Within vdW-DF2, hexagonal nickel selenide in P6_3/mmc, No. 194 is found to have a volume of the unit cell (4 atoms) of 71.44 Å³.
Within DFT-LDA, B3GaN2P2 in Pmm2, No. 25 is found to have a unit cell volume of 106.5 Å³ and a number of atoms in the cell of 8.
Within vdW-DF-C09, AgAlCu in P2_1/m, No. 11 is found to have a volume of the conventional unit cell (Z = 2) of 86.62 Å³ and a volume per atom of 14.44 Å³.
Pt2ScY in P4/mmm, No. 123 was studied in PET-MAD-S 1.6 (machine-learned potential), where its unit cell volume (4 atoms) equals 77.50 Å³.